First-principles data

Q: What does hybrid DFT (HSE06) give for a (010)-oriented surface of NaC (Immm) (13.5 Å thick layer)?
A: The surface electron affinity is 1.67 eV.